Simulation summary

compound & symmetry & case & method & band gap by G0W0 from HSE06 [eV] & least direct gap within one spin by G0W0 from HSE06 [eV] & splitting of the conduction edge between the spins by G0W0 from HSE06 [eV] & splitting of the valence edge between the spins by G0W0 from HSE06 [eV] \\
\hline
rhombohedral FeVO3 & R-3, no. 148 & start: HSE06 & G₀W₀@HSE06 & 1.63 & 1.81 & 1.92 & 2.02 \\